HSE predicts that a native oxygen interstitial in glassy O-Te (33.3 at.% Te, balance O) (mean over sites, Fermi level at the valence band's top, against O2 molecules) (remark: this method failed its lab check; a learned potential made the glass; the carrier often lies away from the defect) has a formation energy (charge +1) of -0.39 eV.
r²SCAN predicts that Na on Hf's site in amorphous HfO2 (mean over sites, Fermi level at the valence band's top, against bcc Na and hcp Hf) (remark: the same calculation in HSE06 failed its lab check; a learned potential made the glass) has a formation energy (charge -1) of 10.63 eV, a formation energy (charge -2) of 11.81 eV and a formation energy (charge -3) of 12.46 eV.
r²SCAN predicts that a fluorine-on-oxygen substitution in glassy O-Zr-Al (18.2 at.% Zr and 18.2 at.% Al, balance O) (mean over sites, Fermi level at the valence band's top, against F2 molecules and O2 molecules) (remark: the same calculation in HSE06 failed its lab check; a learned potential made the glass) has a formation energy (charge +1) of -2.56 eV, a formation energy (charge 0) of 1.00 eV and a formation energy (charge -1) of 4.93 eV.
r²SCAN predicts that the F Frenkel defect in fluorite-type SrF₂ has a formation energy (far apart and fully charged) of 2.26 eV.
r²SCAN gives an oxygen monovacancy in glassy O-Zr (33.3 at.% Zr, balance O) (mean over sites, Fermi level at the valence band's top, against O2 molecules) (remark: the same calculation in HSE06 failed its lab check; a learned potential made the glass) a formation energy (charge +2) of -1.02 eV, a formation energy (charge +1) of 2.37 eV, a formation energy (charge -1) of 9.70 eV and a formation energy (charge -2) of 13.67 eV.